Computed values

The point defect Ta(Ni) (14-fold site) in Ni4Ti3 in No. 148 (1 in 16) was studied in DFT-r2SCAN, where its substitution energy E_sub equals 1.45 eV.
Within DFT-HSE06, Ti substituting for Si in CsCl-type RuSi in Pm-3m (1 in 16) is found to have a substitution energy E_sub of -0.98 eV.
Ga substituting for Sn in Cd3SnSe4 in I-42m (1 in 4) was studied in DFT-HSE06 (remark: doubtful: it includes the strain energy of another functional's geometry), where its substitution energy E_sub equals -0.19 eV.